Simulation summary

Compound & Symmetry & Case & Theory & Remark & Surface energy [J/m2] \\
\hline
ordered Hf$_{0.75}$Zr$_{0.25}$N & P6$_{3}$/mmc & (10-10)-oriented surface, terminated by Zr (out of Hf$_{2}$ZrN$_{2}$) over 2 N (out of Hf$_{2}$N$_{4}$), 2 Hf (out of Hf$_{2}$ZrN$_{2}$), ZrN$_{2}$ (out of Hf$_{2}$ZrN$_{2}$), Hf$_{2}$N$_{2}$ (out of Hf$_{2}$N$_{4}$), Hf$_{2}$N$_{2}$ (out of Hf$_{2}$ZrN$_{2}$) and Hf$_{2}$ZrN$_{2}$ & r²SCAN & - & 2.06 \\
AgCoTe$_{4}$ & C2/m & (001)-oriented surface, terminated by a half-occupied layer of Ag over Te & r²SCAN+rVV10 & - & 0.67 \\
Zr4GaN2 & P63/mmc & (10-11) surface & GGA-PBEsol & - & 1.89 \\
Hf4GaAlC2 & P-6m2 & (10-10) surface & GGA-PBEsol & - & 2.09 \\
CuC$_{5}$N$_{2}$H$_{5}$I & P-1 & (121)-oriented surface, terminated by H over I & r²SCAN+rVV10 & - & 0.17 \\
In$_{6}$Pb & R-3 & (14-50)-oriented surface & r²SCAN & - & 0.35 \\
BaLaFeO$_{4}$ & I4mm & (100)-oriented surface, 7.5 Å slab & HSE & doubtful: it includes the strain energy of another functional's geometry & 0.76 \\
TmRhGe & Pnma & (001)-oriented surface, terminated by Tm over Ge & r²SCAN & - & 1.76 \\
Mg$_{6}$GaGe$_{2}$ & P-62m & (11-21)-oriented surface & r²SCAN & - & 0.79 \\
K$_{3}$Ho(PO$_{4}$)$_{2}$ & P2$_{1}$/m & (100)-oriented surface, terminated by a half-occupied layer of K over O & r²SCAN & - & 0.43 \\
Ti$_{3}$NbMn$_{3}$ & P-6m2 & (10-11)-oriented surface & r²SCAN & - & 2.11 \\
FePd (iron palladium) & P2$_{1}$/m & (210)-oriented surface & r²SCAN & - & 1.69 \\
Hg2Cd3SeS4 & I-4m2 & (100) surface & r²SCAN+rVV10 & - & 0.47 \\
Ti$_{8}$N$_{9}$ & I4/mmm & (110)-oriented surface & r²SCAN & - & 1.18 \\
V$_{2}$As$_{24}$O$_{41}$ & P222 & (010)-oriented surface & r²SCAN & perhaps lowered by a distortion & 0.13 \\
BaAg$_{9}$ & P-31m & (11-22)-oriented surface & r²SCAN & - & 0.73 \\
CaHf4O9 & P-1 & (1-11) surface & r²SCAN & - & 1.07 \\
MgWN$_{2}$ & P2$_{1}$/m & (111)-oriented surface & r²SCAN+rVV10 & - & 1.60 \\
BaSnSeS & P21/c & (100) surface & r²SCAN+rVV10 & - & 0.51 \\
Mg$_{2}$Ni$_{3}$Si Laves phase & - & (02-21)-oriented surface, non-spin-polarized & r²SCAN & - & 1.92 \\
Sc$_{2}$Ge & Pnma & (112)-oriented surface & r²SCAN+rVV10 & - & 1.69 \\
KZn4As2P(102) & P4/mmm & - & r²SCAN & - & 0.36 \\
NiCoS4 & P21/c & (010) surface & r²SCAN & - & 0.53 \\
La$_{2}$WO$_{6}$ & Pmn2$_{1}$ & (010)-oriented surface, 8.8 Å slab & BLYP & doubtful: it includes the strain energy of another functional's geometry & 0.47 \\